Computed values

Cs3Mg2Br5Cl2 (No. 139) / r2SCAN+rVV10 / conventional cell volume (24 atoms) 781.4 Å³
DyAlO3 (R-3c) / SevenNet-0 (machine-learned potential) / conventional cell volume (hexagonal axes, 30 atoms) 310.5 Å³ / volume per atom 10.35 Å³
Nb2AlN (No. 194) / HSEsol / conventional cell volume 108.3 Å³ / number of atoms in the cell 8
BaPd5 (No. 191) / DFT (LDA) / conventional cell volume 109.8 Å³ / number of formula units Z 1
Na3PtAg2Sn3 (No. 189) / DFT-r2SCAN / conventional cell volume (9 atoms) 203.0 Å³
antiperovskite Mn3SnN (Pm-3m) / DFT-r2SCAN / conventional cell volume (Z = 1) 69.40 Å³
MgSnO3 (R32) / DFT-HSE06 / conventional cell volume (hexagonal axes) 336.3 Å³ / number of atoms in the cell 30
ScHF2 (No. 123) / DFT-PBE / conventional cell volume (4 atoms) 63.71 Å³ / volume per atom 15.93 Å³